Computed values

monoclinic ClFNbO in C2, gap: HSE06, wavelength: 459, thickness: 500 / r²SCAN+rVV10 with independent particles and HSE06's gap / absorption coefficient at 459 nm: 0.35 per μm / theoretical maximum solar cell efficiency for a film 500 nm thick: 11.3 % / independent-particle electronic dielectric constant: 4.60